* wurtzite cobalt(II) oxide (#186), paired Co-on-O and O-on-Co antisites, charge: 0: r2SCAN+U total energy change on exchanging the positions of two nearby atoms 11.80 eV
* hexagonal Zr₄AuC₂P (#187): r2SCAN meta-GGA longitudinal sound velocity v_L 5.88 km s⁻¹, transverse wave speed c_T 3.15 km s⁻¹, mean acoustic wave velocity 3.52 km s⁻¹, Debye temp. 413 K
* trigonal Sb₂S(0001) surface (#164), outermost layer Sb, subsurface Sb and S: r2SCAN+rVV10 cleavage energy E_cl 29.5 meV/Å², azimuthally averaged tensile surface stress 1.0 N/m
* cubic MgZr₇ (#225): r2SCAN meta-GGA absorptive part of the interband relative permittivity at 0.5 eV 91, absorptive part of the interband relative permittivity at 0.75 eV 58, absorptive part of the interband relative permittivity at 1 eV 35, absorptive part of the interband relative permittivity at 1.25 eV 34, absorptive part of the interband relative permittivity at 1.5 eV 31, absorptive part of the interband relative permittivity at 2 eV 17
* cubic Si (110) deposited on tetragonal ZnSiAs₂ (110): r2SCAN+rVV10 work of separation 2.54 J/m2, minimum film–substrate interatomic distance 2.34 Å, interface dipole 0.26 eV
* Sc2NiCuGa4 (Amm2): r2SCAN meta-GGA real part of the dielectric constant at a wavelength of 633 nm 0.49, absorptive part ε_2 of the complex permittivity for 633 nm light 24
* Hg3AsSe4Br (P63mc): r2SCAN+rVV10 Br quadrupolar coupling magnitude 4.42 MHz, highest NQR transition frequency for Br 2.21 MHz
* 8H-silicon carbide (#186), indium incorporated on the silicon sublattice: the study of a defect (r2SCAN, against HSE06's band edges) defect formation energy (DFE) with E_F at the center of the band gap, under defect-favoring growth conditions 3.56 eV
* tetragonal LaNi₂SnP (#129): HSE06 hybrid DFT calculated E_gap 0.0 eV
* monoclinic Sn₂WO₅ (#14): HSE06 hybrid DFT calculated E_gap 2.9 eV
* orthorhombic LaNi₂ZnAl₄ (#71): r2SCAN meta-GGA abs. cross section per particle volume (small sphere in water, 400–700 nm) 15 μm²/μm³, abs. cross section per particle volume (small sphere in water, 700–1350 nm) 6.1 μm²/μm³
* orthorhombic strontium zinc oxide (#62): a fit to the RPA's screening (on r2SCAN's bands) inverse screening length μ 1.41 Å⁻¹